Computed values

formula; space group; system; method; cell spin magnetic moment [Bohr magnetons]; largest atomic spin magnetic moment [Bohr magnetons]
cubic perovskite strontium titanate; -; N substitutional on O (N_O), 4.17% N-doped; GGA-PBEsol; 1; 0.442
rhombohedral chromium(III) fluoride (CrF₃); R3̄c; neutral Cr vacancy (V_Cr), 32-atom supercell; r²SCAN; 18; 2.202